[HSE] HfV2O6 (C2/m, no. 12): conventional cell volume = 245.5 Å³, number of atoms in the cell = 18
[PBE+U] Mn3P2O8 (P2_1/c, no. 14): conventional cell volume (Z = 2) = 326.3 Å³
[r²SCAN] Ge2ZrNbO6 (P4/mmm): conventional cell volume (Z = 1) = 133.2 Å³
[MACE-MPA-0 (machine-learned potential)] HfZrBi (I4mm, no. 107): conventional cell volume (6 atoms) = 137.2 Å³